Simulation summary

Within r2SCAN+U, rubidium cerium zinc chloride (RbCeZn₂Cl₈) (space group R3̄) is found to have an electron density-of-states effective mass of 29 m_e, a N_c at 300 K of 3.8e+21 cm^-3, a ΔE to next CB (same spin) of 0.00 eV, an exchange splitting between the conduction band minima of the two spin channels of 0.83 eV, a hole DOS mass m_dh of 23 m_e and an effective valence band density of states (300 K) of 2.7e+21 cm^-3. Within r2SCAN+U, the O 1s photoelectron line of barium yttrium manganese oxide (Ba₅Y₈Mn₄O₂₁) (space group I4/m) is found to have a core-level-to-VBM binding energy difference of 529.19 eV. The point defect Vac_Se in Y₂TeSe₂ (space group Immm) (at the defect's most favorable μ limit) was studied in r2SCAN+rVV10 with HSE06 band edges (remark: further charges may be stable), where its defect formation energy of the +2 charge state for E_F at the valence band edge equals -0.71 eV, its defect formation energy of the +1 charge state for E_F at the valence band edge equals 0.53 eV and its defect formation energy of the 0 charge state for E_F at the valence band edge equals 2.36 eV. an amorphous solid of 70.0% TeO2, 19.0% WO3, 7.0% Na2O, 4.0% Nb2O5 by moles was studied in r2SCAN+rVV10 (remark: a learned potential made the glass; this method failed its lab check; its conductivities tend to be low), where its Allen–Feldman κ at 100 K equals 0.287 W/(m K), its Allen–Feldman κ at 150 K equals 0.370 W/(m K), its Allen–Feldman κ at 200 K equals 0.428 W/(m K), its Allen–Feldman κ at 250 K equals 0.470 W/(m K), its Allen–Feldman κ at 400 K equals 0.540 W/(m K) and its Allen–Feldman κ at 500 K equals 0.563 W/(m K). Within HSE06 hybrid DFT, Be_In-Be_In in zincblende indium phosphide (space group F4̄3m) (remark: shallow levels aren't counted) is found to have a lowest stable charge state q_min of -2 e. Within r2SCAN meta-GGA, the Th-Hg-Cd compound ThHg₂Cd (space group Fm3̄m) is found to have a position of the reflectivity dip of 460 nm and a reflectance at the local minimum of the reflection spectrum of 51 %. Within r2SCAN meta-GGA, a neutral Fe vacancy in Fe2Pd7 (space group Fmmm) (Fe-rich) is found to have a formation energy before geometry optimization of 1.66 eV and a net magnetic moment change Δμ of -3.9 μB. the Ba-Ca-Au-Sn compound Ba₂CaAu₄Sn₃ (space group P4̄m2) was studied in r2SCAN meta-GGA, where its ρλ product along the least favorable axis equals 36.1 ×10⁻¹⁶ Ω m². Zn₂Sn₂Sb₃P(001) (space group C2) (terminated by half a plane of Sb over Zn, from the bulk band edges) was studied in r2SCAN+rVV10, where its VBM depth below vacuum equals 4.3 eV. P63/mmc InSe(0001) on R-3m Ba2PCl(0001) was studied in r2SCAN+rVV10 with HSE06 band edges, where its VBO (film − the substrate) equals -1.03 eV and its CBO (film − the substrate) equals -1.72 eV. InAl₂P₂Sb (space group Imm2) (constrained to the InAl₂P₂As lattice) was studied in SCAN, where its theoretical VBM–CBM gap equals 0.3 eV. Within r2SCAN+U, yttrium iron oxide (Y₃FeO₆) (space group R3̄) is found to have a bulk modulus K of 157 GPa.